DFT-r2SCAN run on ordered Rb0.5Na1.5O [No. 129] finished: formation energy = -1.3 eV/atom
DFT-r2SCAN run on B3 Ga1 Os6 [No. 187] finished: formation energy = -0.1 eV/atom
DFT-r2SCAN run on C4 Re1 Sc3 [No. 71], non-spin-polarized finished: formation energy = -0.5 eV/atom
r2SCAN+rVV10 run on AgRuF7 [C2/c] finished: formation energy = -1.7 eV/atom
DFT-r2SCAN run on N6 Na4 O1 [No. 64] finished: formation energy = -0.4 eV/atom
r2SCAN+rVV10 run on CuCo2InTe4 [I-42m] finished: formation energy = -0.2 eV/atom
PET-OMat-S (machine-learned potential) run on Ca2 I1 P1 [No. 166] finished: formation energy = -1.5 eV/atom
r2SCAN+U run on Cl6 Mn1 Na1 Rb2 [No. 14] finished: formation energy = -1.9 eV/atom
DFT-r2SCAN run on TiHfC2 [I41/amd] finished: formation energy = -1.0 eV/atom
DFT-r2SCAN run on B1 F8 Nb1 [No. 63] finished: formation energy = -3.2 eV/atom
DFT-r2SCAN run on Cs1 Sb1 Zn1 [No. 194] finished: formation energy = -0.5 eV/atom
DFT-PBEsol run on ordered Zn0.75Cd0.25Se [No. 8] finished: formation energy = -0.6 eV/atom